According to r2SCAN+rVV10, SrNi4Bi12 [Im-3] has a V_zz(Sr) of 0.00 ×10²¹ V/m², a V_zz(Ni) of -0.79 ×10²¹ V/m², a nickel electric field gradient (EFG) asymmetry parameter of 0.00, a Ni quadrupolar coupling magnitude of 3.08 MHz, a frequency of the uppermost Ni NQR line of 1.54 MHz and a V_zz(Bi) of -20.9 ×10²¹ V/m².
According to r2SCAN meta-GGA, Li4RuPdGa2 [P-4m2] has a V_zz(Ga) of -4.81 ×10²¹ V/m², a gallium electric field gradient (EFG) asymmetry parameter of 0.87, a Ga quadrupolar coupling magnitude of 19.9 MHz and a frequency of the uppermost Ga NQR line of 11.1 MHz.
According to r2SCAN meta-GGA, ZrTiN [C2/m] has a V_zz(Zr) of -0.76 ×10²¹ V/m², a zirconium electric field gradient (EFG) asymmetry parameter of 0.56, a Zr quadrupolar coupling magnitude of 3.25 MHz, a frequency of the uppermost Zr NQR line of 0.926 MHz, a V_zz(Ti) of 0.51 ×10²¹ V/m² and a titanium electric field gradient (EFG) asymmetry parameter of 0.99.
At the r2SCAN meta-GGA level, SrCuZnGa2 [I-4m2] shows a V_zz(Sr) of 0.98 ×10²¹ V/m², a strontium electric field gradient (EFG) asymmetry parameter of 0.00, a Sr quadrupolar coupling magnitude of 7.26 MHz, a frequency of the uppermost Sr NQR line of 1.21 MHz, a V_zz(Cu) of 0.19 ×10²¹ V/m² and a copper electric field gradient (EFG) asymmetry parameter of 0.00.